DFT results

| Compound | Symmetry | Theory | Lightness (L*) | a* (CIELAB colour) | b* value | CIE 1976 a,b chroma |
|---|---|---|---|---|---|---|
| BaYSn3 | Cmcm | r²SCAN | 73 | 1 | -4 | 4 |
| Nb2VRu5B2 | P4/mbm | r²SCAN | 82 | -1 | -1 | 2 |